Ba2ZrTiO6 [Fm-3m] by PBE -> unit cell volume 559.8 Å³, number of formula units Z 4
ordered InSe0.5S0.5 [Pmn2_1] by MACE-MPA-0 (machine-learned potential) -> volume of the conventional unit cell 216.3 Å³, number of atoms in the cell 8
ordered AlAs0.25Sb0.75 [Cm] by PBEsol -> volume of the unit cell (16 atoms) 442.0 Å³, volume per atom 27.62 Å³
LaAgSe2 [Cc] by r²SCAN+rVV10 -> cell volume V 442.9 Å³, number of atoms in the cell 16, volume per atom 27.68 Å³
Li2H [P-3m1] by LDA (remark: doubtful) -> unit cell volume 32.20 Å³, number of atoms in the cell 3, volume per atom 10.73 Å³
dicobalt nitride [Pnnm] by r²SCAN -> cell volume 54.96 Å³, number of atoms in the cell 6
BeCu2S2Se2Sn [C2] by LDA -> volume of the conventional unit cell 303.2 Å³, number of formula units Z 2
velikite (Cu2HgS4Sn) by WC -> cell volume V 339.9 Å³, number of atoms in the cell 16
beta-cobalt monoaluminide by BLYP -> unit cell volume 24.15 Å³, number of atoms in the cell 2
CuIr4Ni3 [P-1] by MACE-MPA-0 (machine-learned potential) -> volume of the unit cell (Z = 2) 207.7 Å³
C16Nb8PtTa7 [P-1] by r²SCAN -> volume of the unit cell 359.0 Å³, number of formula units Z 1
PuSn [Fm-3m] by HSE06 (remark: not the ground state) -> unit cell volume 263.4 Å³, number of formula units Z 4, volume per atom 32.92 Å³
NiRuSi4 [P4/mmm] by r²SCAN -> unit-cell volume (6 atoms) 83.16 Å³
S2Se2SnTi [P1] by HSE06+D3(BJ) -> volume of the unit cell 129.5 Å³, number of atoms in the cell 6, volume per atom 21.59 Å³
CdKNaS4Sn [I-4] by r²SCAN -> unit cell volume (16 atoms) 428.4 Å³
HgTe6Zn5 [C222] by PET-MAD-S 1.6 (machine-learned potential) -> unit cell volume (Z = 2) 710.3 Å³
AgHgSbSe3 [Cmc2_1] by r²SCAN+rVV10 -> cell volume (24 atoms) 636.5 Å³
Au3Na3Sb2 [R-3m] by r²SCAN+rVV10 -> volume of the unit cell (hexagonal axes, Z = 3) 588.0 Å³
Al3Ge3HNa4O12 [P-43n] by r²SCAN -> unit cell volume (46 atoms) 701.5 Å³, volume per atom 15.25 Å³
AsCa2RbSe [I-4m2] by PBEsol -> cell volume V 388.5 Å³, number of atoms in the cell 10, volume per atom 38.85 Å³
InPt2Te3 [P-3m1] by mBEEF -> cell volume 140.5 Å³, number of atoms in the cell 6
KTl3F6 [R-3] by HSE06 -> cell volume V (hexagonal axes) 608.4 Å³, number of atoms in the cell 30
LaNbO6Sr2 [I4/m] by SevenNet-l3i5 (machine-learned potential) -> unit cell volume 312.0 Å³, number of formula units Z 2
Cu2HfMgS4 [P-3m1] by PBE -> unit cell volume (Z = 1) 169.0 Å³